Computed values

Formula, Symmetry, Theory, Remark, Result
BeLiSi, No. 194, DFT-PBEsol, -, total magnetic moment per formula unit 0.00 μB
Mn3AgF7, No. 74, PBE+U, -, net moment 0.00 μB/formula unit
Ga4SbP3, I-42m, r2SCAN+rVV10, -, magnetic moment per formula unit 0.00 μB
Na2CdSe2, P21/c, r2SCAN+rVV10, -, total magnetic moment 0.00 μB/formula unit
CoZn2MnSe4, No. 111, TM, another spin order may be lower, total magnetic moment 7.99 μB/formula unit
jadeite (AlNaSi2O6), -, DFT-PBEsol, -, total magnetic moment 0.00 μB per formula unit
K2LiMoCl6, R-3m, r2SCAN+U+rVV10, -, magnetic moment 0.00 μB/formula unit
NaGdS2, R-3m, r2SCAN+rVV10, -, magnetic moment 0.00 μB/formula unit